## Ta5W2 (R-3m)
DFT (r2SCAN) results
unscreened plasma energy of the conduction electrons: 6.49 eV
unscreened plasma energy (minimum over polarisation directions): 5.93 eV
solar-weighted absorptance of an optically thick sample: 35 %
T_vis of a 10 nm film: 26 %
mean interband ε″ (800–2500 nm): 37

## La2Pd4GeSi3 (P-4m2)
DFT (r2SCAN) results
unscreened plasma energy of the conduction electrons: 4.67 eV
unscreened plasma energy (minimum over polarisation directions): 2.87 eV
lowest plasmon energy: 14.96 eV
−Re(ε)/Im(ε) at a wavelength of 633 nm: 0.31
solar-weighted absorptance of an optically thick sample: 41 %
T_vis of a 10 nm film: 36 %

## Sr2PdIn7 (P-4m2)
DFT (r2SCAN) results
unscreened plasma energy of the conduction electrons: 4.41 eV
unscreened plasma energy (minimum over polarisation directions): 3.28 eV
lowest plasmon energy: 10.89 eV
−Re(ε)/Im(ε) at a wavelength of 633 nm: 0.17
solar-weighted absorptance of an optically thick sample: 38 %
T_vis of a 10 nm film: 19 %

## V2ReRu (P4/mmm)
DFT (r2SCAN) results
unscreened plasma energy of the conduction electrons: 5.34 eV
unscreened plasma energy (minimum over polarisation directions): 4.96 eV
lowest plasmon energy: 11.84 eV
solar-weighted absorptance of an optically thick sample: 37 %
T_vis of a 10 nm film: 13 %
spectral extent of optical hyperbolicity: 0.00 eV

## Sn3AsP2 (I4/mmm)
DFT (r2SCAN) results
unscreened plasma energy of the conduction electrons: 8.64 eV
unscreened plasma energy (minimum over polarisation directions): 8.43 eV
lowest plasmon energy: 16.28 eV
solar-weighted absorptance of an optically thick sample: 28 %
T_vis of a 10 nm film: 8 %
spectral extent of optical hyperbolicity: 0.00 eV

## Ca6MgIn5 (Cmmm)
DFT (r2SCAN) results
unscreened plasma energy of the conduction electrons: 4.84 eV
unscreened plasma energy (minimum over polarisation directions): 4.02 eV
lowest plasmon energy: 10.53 eV
−Re(ε)/Im(ε) at a wavelength of 633 nm: 0.38
solar-weighted absorptance of an optically thick sample: 35 %
T_vis of a 10 nm film: 30 %

## LaRhAl4Si2 (P4/mmm)
DFT (r2SCAN) results
unscreened plasma energy of the conduction electrons: 3.78 eV
unscreened plasma energy (minimum over polarisation directions): 3.11 eV
lowest plasmon energy: 15.77 eV
solar-weighted absorptance of an optically thick sample: 43 %
T_vis of a 10 nm film: 21 %
spectral extent of optical hyperbolicity: 0.00 eV

## NiPdAs4 (P2_1/c)
DFT (r2SCAN) results
unscreened plasma energy of the conduction electrons: 2.29 eV
unscreened plasma energy (minimum over polarisation directions): 2.17 eV
lowest plasmon energy: 20.09 eV
solar-weighted absorptance of an optically thick sample: 42 %
T_vis of a 10 nm film: 12 %
spectral extent of optical hyperbolicity: 0.00 eV

## Hf4AgN2 (Cmcm)
DFT (r2SCAN) results
unscreened plasma energy of the conduction electrons: 3.26 eV
unscreened plasma energy (minimum over polarisation directions): 2.48 eV
lowest plasmon energy: 16.08 eV
solar-weighted absorptance of an optically thick sample: 48 %
T_vis of a 10 nm film: 29 %
spectral extent of optical hyperbolicity: 0.00 eV

## GdCu3Mn4O12 (Im-3)
r²SCAN+U results
unscreened plasma energy of the conduction electrons: 2.07 eV
lowest plasmon energy: 9.33 eV
solar-weighted absorptance of an optically thick sample: 75 %
T_vis of a 10 nm film: 69 %
mean interband ε″ (800–2500 nm): 1.9

## BaBi(CO3)2 (C2/c)
DFT (r2SCAN) results
unscreened plasma energy of the conduction electrons: 2.41 eV
unscreened plasma energy (minimum over polarisation directions): 0.18 eV
lowest plasmon energy: 2.50 eV
width of the transparency window above the plasmon: 1.28 eV
solar-weighted absorptance of an optically thick sample: 67 %
T_vis of a 10 nm film: 99 %

## Ba3Mg2In (Cmmm)
DFT (r2SCAN) results
unscreened plasma energy of the conduction electrons: 3.24 eV
unscreened plasma energy (minimum over polarisation directions): 2.94 eV
lowest plasmon energy: 8.62 eV
−Re(ε)/Im(ε) at a wavelength of 633 nm: 0.48
solar-weighted absorptance of an optically thick sample: 41 %
T_vis of a 10 nm film: 39 %

## MoPd4Au (Pmmm)
DFT (r2SCAN) results
unscreened plasma energy of the conduction electrons: 4.98 eV
unscreened plasma energy (minimum over polarisation directions): 3.92 eV
lowest plasmon energy: 8.68 eV
−Re(ε)/Im(ε) at a wavelength of 633 nm: 0.25
solar-weighted absorptance of an optically thick sample: 31 %
T_vis of a 10 nm film: 11 %

## YRhAs (Pnma)
DFT (r2SCAN) results
unscreened plasma energy of the conduction electrons: 2.77 eV
unscreened plasma energy (minimum over polarisation directions): 2.01 eV
lowest plasmon energy: 17.97 eV
solar-weighted absorptance of an optically thick sample: 54 %
T_vis of a 10 nm film: 29 %
spectral extent of optical hyperbolicity: 0.00 eV

## TbCu2Si2 (I4/mmm)
DFT (r2SCAN) results
unscreened plasma energy of the conduction electrons: 5.16 eV
lowest plasmon energy: 16.79 eV
−Re(ε)/Im(ε) at a wavelength of 633 nm: 0.02
solar-weighted absorptance of an optically thick sample: 46 %
T_vis of a 10 nm film: 28 %
spectral extent of optical hyperbolicity: 0.00 eV

## La2Rh4Sn3Bi (P-4m2)
DFT (r2SCAN) results
unscreened plasma energy of the conduction electrons: 3.61 eV
unscreened plasma energy (minimum over polarisation directions): 2.09 eV
lowest plasmon energy: 13.75 eV
−Re(ε)/Im(ε) at a wavelength of 633 nm: 0.02
solar-weighted absorptance of an optically thick sample: 44 %
T_vis of a 10 nm film: 34 %

## Hf2AuZn6 (P-3m1)
DFT (r2SCAN) results
unscreened plasma energy of the conduction electrons: 4.44 eV
unscreened plasma energy (minimum over polarisation directions): 4.36 eV
lowest plasmon energy: 14.06 eV
−Re(ε)/Im(ε) at a wavelength of 633 nm: 0.20
solar-weighted absorptance of an optically thick sample: 37 %
T_vis of a 10 nm film: 28 %

## Nb6InSb (Pm-3)
DFT (r2SCAN) results
unscreened plasma energy of the conduction electrons: 3.38 eV
solar-weighted absorptance of an optically thick sample: 39 %
T_vis of a 10 nm film: 19 %
mean interband ε″ (800–2500 nm): 49

## Ta4GeB (P4/mcc)
DFT (r2SCAN) results
unscreened plasma energy of the conduction electrons: 3.79 eV
unscreened plasma energy (minimum over polarisation directions): 3.04 eV
lowest plasmon energy: 21.90 eV
solar-weighted absorptance of an optically thick sample: 45 %
T_vis of a 10 nm film: 19 %
spectral extent of optical hyperbolicity: 0.00 eV

## IrPd2Pt3 (C2/m)
DFT (r2SCAN) results
unscreened plasma energy of the conduction electrons: 4.95 eV
unscreened plasma energy (minimum over polarisation directions): 4.24 eV
−Re(ε)/Im(ε) at a wavelength of 633 nm: 1.2
solar-weighted absorptance of an optically thick sample: 19 %
T_vis of a 10 nm film: 16 %
spectral extent of optical hyperbolicity: 0.00 eV

## Zr6IrAl2 (P-62m)
DFT (r2SCAN) results
unscreened plasma energy of the conduction electrons: 3.84 eV
unscreened plasma energy (minimum over polarisation directions): 2.57 eV
lowest plasmon energy: 15.58 eV
solar-weighted absorptance of an optically thick sample: 43 %
T_vis of a 10 nm film: 23 %
spectral extent of optical hyperbolicity: 0.00 eV

## Mg6CuIn2 (P-62m)
DFT (r2SCAN) results
unscreened plasma energy of the conduction electrons: 5.67 eV
unscreened plasma energy (minimum over polarisation directions): 5.10 eV
lowest plasmon energy: 11.39 eV
−Re(ε)/Im(ε) at a wavelength of 633 nm: 1.1
solar-weighted absorptance of an optically thick sample: 21 %
T_vis of a 10 nm film: 16 %

## BaPt2Cu (R3m)
DFT (r2SCAN) results
unscreened plasma energy of the conduction electrons: 4.25 eV
unscreened plasma energy (minimum over polarisation directions): 2.51 eV
lowest plasmon energy: 20.79 eV
solar-weighted absorptance of an optically thick sample: 50 %
T_vis of a 10 nm film: 40 %
spectral extent of optical hyperbolicity: 0.05 eV

## LaPtCuSi2 (I-4m2)
DFT (r2SCAN) results
unscreened plasma energy of the conduction electrons: 5.12 eV
unscreened plasma energy (minimum over polarisation directions): 4.68 eV
lowest plasmon energy: 14.58 eV
solar-weighted absorptance of an optically thick sample: 45 %
T_vis of a 10 nm film: 33 %
spectral extent of optical hyperbolicity: 0.00 eV